DFT results

Task: estimate the DFT (LDA) result for Zr2SrBaO6 in Pmm2, #25.
Answer: unit cell volume 141.3 Å³ and number of formula units Z 1

Q: What does r²SCAN+rVV10 give for Hg3Ba5O in P4/nmm, #129?
A: The volume of the unit cell is 608.2 Å³, the number of formula units Z is 2 and the volume per atom is 33.79 Å³.

Q: What does HSE06+D3 give for GeGaBiS in P3m1, #156?
A: The cell volume (4 atoms) is 109.4 Å³ and the volume per atom is 27.34 Å³.

Task: estimate the MACE-MPA-0 (machine-learned potential) result for SnTiBa2O6 in P4mm, #99.
Answer: cell volume V 140.2 Å³, number of atoms in the cell 10 and volume per atom 14.02 Å³

Task: estimate the DFT-r2SCAN result for Sc5Fe4Ga in P4/mmm.
Answer: unit cell volume (10 atoms) 174.0 Å³ and volume per atom 17.40 Å³

Task: estimate the DFT-PBE result for ZnTiSb in P4/nmm, #129.
Answer: volume of the unit cell (6 atoms) 117.7 Å³ and volume per atom 19.61 Å³

Q: What does DFT-PBEsol give for Mo2Nb2CN2 in Imm2, #44?
A: The unit cell volume (Z = 2) is 158.5 Å³.

Task: estimate the N12 result for Al4CuTi5 in P4/mmm, #123.
Answer: volume of the conventional unit cell (Z = 1) 155.0 Å³

Q: What does r²SCAN+rVV10 give for Ga2Er7Si6 in Immm, #71?
A: The unit-cell volume (30 atoms) is 617.7 Å³ and the volume per atom is 20.59 Å³.

Q: What does rVV10 give for TlSe-type GaInSe2?
A: The unit cell volume is 429.7 Å³, the number of formula units Z is 4 and the volume per atom is 26.86 Å³.

Q: What does DFT-PBEsol give for OsBaGeO6 in P312, #149?
A: The volume of the unit cell is 129.7 Å³ and the number of formula units Z is 1.

Q: What does r²SCAN+D3(BJ) give for RaMgPH in P3m1?
A: The unit cell volume is 89.76 Å³ and the number of formula units Z is 1.

Task: estimate the RPBE result for Ga2AsBi in P-4m2, #115.
Answer: unit cell volume 117.5 Å³, number of formula units Z 1 and volume per atom 29.38 Å³

Task: estimate the r²SCAN+rVV10 result for Sn2Sr6NSe in Fm-3m, #225.
Answer: cell volume V 1310 Å³, number of atoms in the cell 40 and volume per atom 32.74 Å³

Q: What does HSEsol give for CsTaSe3 in P63/mmc?
A: The cell volume V is 295.8 Å³, the number of atoms in the cell is 10 and the volume per atom is 29.58 Å³.

Task: estimate the rVV10 result for C2H12Al2N2 in P2_1/c, #14.
Answer: cell volume V 341.4 Å³ and number of atoms in the cell 36